Computed values

CdSnN2 (cadmium tin nitride) [I-42d]
functional: SevenNet-l3i5 (machine-learned potential)
volume of the unit cell: 258.7 Å³
number of formula units Z: 4

Zn2Sn2SiGeO10 [C2]
functional: r2SCAN
volume of the unit cell: 407.3 Å³
number of formula units Z: 2
volume per atom: 12.73 Å³